La2Pt3ZnAl4 [P-4m2] by r2SCAN → V_zz(La) 7.88 ×10²¹ V/m², asymmetry parameter η of the La EFG tensor 0.25, magnitude of C_Q(La) 39.2 MHz, highest ν_NQR(La) 8.36 MHz, V_zz(Zn) -3.04 ×10²¹ V/m², asymmetry parameter η of the Zn EFG tensor 0.00
AgO8P2Rb3 [P-1, no. 2] by r2SCAN → effective mass of holes at 5° to the ab-plane normal 3.4 m0, m_h at 8° to [100] 10 m0, hole mass 9° off the (010) normal 27 m0
K2CaUTe4 [P2/m] by r2SCAN+rVV10 → average partial charge on potassium by Bader partitioning 0.79 e, average partial charge on calcium by Bader partitioning 1.47 e, average partial charge on uranium by Bader partitioning 1.82 e, average partial charge on tellurium by Bader partitioning -1.22 e
C10H8O4 [C2/c, no. 15] by r2SCAN+rVV10 → mean atoms-in-molecules (AIM) basin volume for C 8.2 Å3, mean atoms-in-molecules (AIM) basin volume for H 4.8 Å3, mean atoms-in-molecules (AIM) basin volume for O 16.6 Å3